Computed values

At the r²SCAN+rVV10 level, C18H13BrSe in P-1, triclinic shows an electron occupation of the 2p subshell per carbon atom of 3.1, an electron occupation of the 1s subshell per hydrogen atom of 0.7, a H 1s-band center vs. VBM (occupied states) of -6.32 eV, an electron occupation of the 4p subshell per selenium atom of 4.0, a Se 4p-band center vs. VBM (occupied states) of -2.63 eV and an electron occupation of the 4p subshell per bromine atom of 5.0.
According to LDA, SnPtS4 in P3m1 has a theoretical largest eigenvalue gap in the neighborhood of the Fermi level of 0.512 eV and a theoretical gap between the highest occupied and lowest unoccupied levels of 0.512 eV.